DFT results

With DFT-r2SCAN, we obtain for rhombohedral Ba2Pt6ZnP (barium platinum zinc phosphide) in No. 166 a heat of formation of -0.80 eV per atom.

Calculations on tetragonal SrAuP (strontium gold phosphide) in No. 119 with AM05 yield a heat of formation of -0.83 eV per atom.

Calculations on Sc6CN2 in P-31m with DFT-r2SCAN yield a heat of formation of -1.15 eV per atom.

With DFT (LDA), we obtain for tetragonal intermetallic TaFe2Pt in No. 123 (remark: doubtful: it includes the strain energy of another functional's geometry) a heat of formation of -0.37 eV per atom.

With DFT-r2SCAN, we obtain for cubic intermetallic Ta6NiRu in No. 200 a heat of formation of -0.19 eV per atom.

Calculations on rock-salt YS with vdW-DF2 yield a heat of formation of -2.08 eV per atom.

Calculations on monoclinic CdRb2AsH in No. 11 with r2SCAN+rVV10 yield a heat of formation of -0.41 eV per atom.

Calculations on orthorhombic CsNpOsO6 (cesium neptunium osmium oxide) in No. 74 with DFT-r2SCAN yield a heat of formation of -2.21 eV per atom.

With r2SCAN+rVV10, we obtain for Mn2Pd5Au5 in C2/m a heat of formation of -0.29 eV per atom.

Calculations on tetragonal BaRu2C2 (barium ruthenium carbide) in No. 139 with BLYP yield a heat of formation of -0.02 eV per atom.

With r2SCAN+SOC, we obtain for rhombohedral Cd4SSeTe2 in No. 160 (remark: doubtful: it includes the strain energy of another functional's geometry) a heat of formation of -0.64 eV per atom.

Calculations on C2H9Ag2N2S3Sb in Pc with r2SCAN+rVV10 yield a heat of formation of -0.24 eV per atom.